First-principles data

## monoclinic HgSrK₂F₈ in No. 10
r²SCAN shifted to the HSE06 gap results
refractive index at 589 nm (along b): 1.38
refractive index at 589 nm (at 29° from a): 1.43
refractive index at 589 nm (at 35° from c): 2.16

## RbNaOsF6 in P312
r²SCAN shifted to the HSE06 gap results
refractive index at 589 nm (across c): 1.47
refractive index at 589 nm (along c): 1.45

## Ce2Br5 in P21/m
r²SCAN+U shifted to the HSE06 gap results
refractive index at 589 nm (along b): 1.97
refractive index at 589 nm (at 22° from c): 2.01
refractive index at 589 nm (at 21° from a): 2.34

## triclinic C₁₆H₁₀CdN₆S₂ in No. 2
r²SCAN+rVV10 shifted to the HSE06 gap results
refractive index at 589 nm (at 29° from b): 1.66
refractive index at 589 nm (at 27° from c): 1.93
refractive index at 589 nm (at 32° from a): 2.47

## orthorhombic ordered Cs₀.₅K₀.₅EuI₃ in No. 38
r²SCAN+rVV10 shifted to the HSE06 gap results
refractive index at 589 nm (along a): 1.82
refractive index at 589 nm (along b): 1.81
refractive index at 589 nm (along c): 1.81

## tetragonal PdV₅ in No. 123
DFT (PBEsol) results
remark: doubtful: two programs disagree under PBEsol
refractive index at 589 nm: 2.929
extinction coefficient at 589 nm: 3.418
extinction coefficient at 193 nm: 2.183

## SrMnF5 in C2/c
r²SCAN+U shifted to the HSE06 gap results
refractive index at 589 nm (at 9° from c): 1.48
refractive index at 589 nm (along b): 1.54
refractive index at 589 nm (nearly perpendicular to the bc plane): 1.54

## trigonal ordered Sr₁.₅Ca₀.₅TcN₃ in No. 164
r²SCAN shifted to the HSE06 gap results
refractive index at 589 nm (across c): 2.60
refractive index at 589 nm (along c): 2.40